r2SCAN gives Na2La4Ta2S11O in P1 an average distance between each S atom and its closest neighbour of 2.466 Å. r2SCAN+rVV10 predicts that Ta$_{2}$MoS$_{6}$ in Cm, monoclinic has a magnitude of the spin contribution to the molybdenum magnetic moment in the presence of SOC of 0.32 Bohr magnetons. r2SCAN predicts that La$_{2}$Pt$_{9}$Al in Cmmm, orthorhombic has an elastic constant C$_{44}$ of 50.2 GPa, an elastic constant C$_{55}$ of 80.4 GPa and an elastic constant C$_{66}$ of 59.1 GPa. LAK gives Ti3W3Al2C4 in P3m1 (-1.6% uniaxial strain along [0001]) an electronic density of states near the Fermi level (within about 0.4 eV) of 0.357 states/eV per atom. r2SCAN+rVV10 gives C13H8Cu2N2O5 in C2/c a V$_{zz}$(N) of -6.44 ×10²¹ V/m², an EFG asymmetry (N) of 0.18, an unsigned quadrupole coupling constant (QCC) of N of 3.18 MHz, a highest zero-field quadrupole resonance frequency of the N nuclei of 2.53 MHz, a V$_{zz}$(Cu) of 6.71 ×10²¹ V/m² and an EFG asymmetry (Cu) of 0.25. r2SCAN gives CaAl$_{2}$S$_{4}$ in Cccm, orthorhombic a B/G of 1.69, a longitudinal sound velocity v$_{L}$ of 5.76 km s⁻¹, a speed of sound (transverse waves) of 3.31 km s⁻¹, an average sound velocity of 3.68 km s⁻¹, a T$_{Debye}$ of 391 K and a minimum lattice thermal conductivity of 0.88 W/m-K. r2SCAN gives BaS$_{6}$ in C2/c, monoclinic a conduction-band effective mass of 1.03 m_0. PBEsol gives CsLiZnF$_{6}$ in P312, trigonal (+1.5% shear strain between [11-20] and [1-100]) a frequency of the lowest Γ-point optical mode (negative values denote imaginary frequencies) of 60.76 cm^-1.